SrCa2LaSe4 [P2/m, #10]
functional: r2SCAN+rVV10
interband imaginary permittivity ε″ at 0.5 eV: 0.08
interband imaginary permittivity ε″ at 0.75 eV: 0.37
interband imaginary permittivity ε″ at 1 eV: 1.3
interband imaginary permittivity ε″ at 1.25 eV: 0.64
interband imaginary permittivity ε″ at 1.5 eV: 1.1
interband imaginary permittivity ε″ at 2 eV: 0.50

Ba2Pt6GaB [R-3m, #166]
functional: r2SCAN meta-GGA
elastic stiffness C11: 143 GPa
elastic stiffness C12: 91.0 GPa
elastic stiffness C13: 117 GPa
elastic stiffness C33: 168 GPa
elastic stiffness C44: 38.8 GPa
elastic stiffness C14: -12.0 GPa